Calculated properties

Task: estimate the DFT-r2SCAN result for usovite (Ba₂CaMgAl₂F₁₄).
Answer: modulus of elasticity in shear 35.0 GPa, Young's modulus 90.4 GPa, ν 0.29, mass per unit volume 4.26 g/cm3, hydrostatic bulk modulus 72.6 GPa and universal elastic anisotropy index 0.16
In experiments on it, the density is 4.26 g/cm³ (usovite, calculated from X-ray cell).

Task: estimate the r²SCAN shifted to the HSE06 gap result for trigonal CdAlIO₆ (space group P3̄1c, no. 163).
Answer: direct absorption onset at α = 1 μm⁻¹ 4.41 eV, computed offset of the absorption onset above the band gap 0.50 eV, direct absorption onset at α = 10 μm⁻¹ 5.17 eV, α_direct at λ = 589 nm 0.00 per μm and ideal solar cell efficiency for a 0.5 μm thick absorber with direct absorption only 0.0 %

Q: What does DFT-r2SCAN give for hexagonal Zr₂Ir₃Pt₃ (space group P6₃/mmc, no. 194)?
A: The V/N is 16 Å³ per atom.

Task: estimate the r²SCAN+SOC result for tetragonal Zr₃Pd₄Bi₄ (space group I4̄2m, no. 121) (remark: The undoped crystal's own electrons and holes change the coefficient by 10 μV/K or more up to 10¹⁹ per cm³ at 600 K and up to 10²⁰ at 900 K, and the second set's often at heavier doping and lower temperature too. Those values, of which some even have their sign reversed, hang on the gap, and on giving electrons and holes the same relaxation time. HSE06 gives these bands a gap of 0.54 eV).
Answer: undoped Seebeck coefficient at 300 K in the density-of-states scattering model -685 μV/K, undoped Seebeck coefficient at 600 K in the density-of-states scattering model -347 μV/K and undoped Seebeck coefficient at 900 K in the density-of-states scattering model -227 μV/K

Q: What does r²SCAN+rVV10 give for α-SnO (space group P4/nmm) (at 300 K)?
A: The κ_ph is 9.0 W/m-K, the lattice contribution to thermal conductivity in the isotopically pure limit is 9.2 W/m-K, the κ_L at 100 nm grain size is 6.4 W/m-K, the lattice thermal diffusivity α_L is 4.3 mm²/s, the constant-volume heat capacity is 2.08 MJ/(m³ K) and the mode-heat-capacity-weighted average anharmonic linewidth as a percentage of frequency is 4.2.

Task: estimate the r²SCAN+rVV10 result for a bcc V (111)/hexagonal MoS₂ (0001) stack.
Answer: minimum interfacial distance 2.15 Å and dipole-induced potential shift at the interface -1.31 eV

Task: estimate the DFT-r2SCAN result for tetragonal KNaIn₂Si₂ (space group P4mm, no. 99).
Answer: unit cell dimension a 4.505 Å, c-axis lattice parameter 7.896 Å, mass per unit volume 3.604 g/cm3 and average nearest-neighbor distance 2.988 Å

Task: estimate the DFT-PBEsol result for LiPt (space group P-6m2).
Answer: modulus of elasticity in shear 58 GPa and Young's modulus 151 GPa

Q: What does DFT-r2SCAN give for CrPt8Zn2 (space group C2/m)?
A: The enthalpy of formation is -0.3 eV atom⁻¹.

Task: estimate the DFT-r2SCAN result for tetragonal CaIr₄Sn₆ (space group I4̄2m, no. 121).
Answer: computed band gap E_g 0.0 eV

Task: estimate the r²SCAN+rVV10 result for rhombohedral CmH₂Br (space group R3̄m, no. 166).
Answer: exfoliation energy 15.1 meV Å⁻², per-atom exfoliation energy 24 meV per atom and monolayer ionization energy 5.78 eV

Q: What does DFT-PBEsol give for the monoclinic Pd₂Au₅Ag₂(001) surface (space group C2/m, no. 12) (8.1 Å thick film) (remark: doubtful)?
A: The density of electronic states g(E) within roughly 0.2 eV on either side of the Fermi level is 0.260 states/eV per atom.